First-principles data

K2MoO3S (#12) / G₀W₀@r2SCAN / minimum direct gap from r²SCAN-based G₀W₀: 5.53 eV / difference between the direct and fundamental band gaps (G0W0 from r2SCAN): 0.00 eV
In2TiO5 (#62), start: r²SCAN / G₀W₀@r2SCAN / minimum direct gap from r²SCAN-based G₀W₀: 3.92 eV / difference between the direct and fundamental band gaps (G0W0 from r2SCAN): 0.03 eV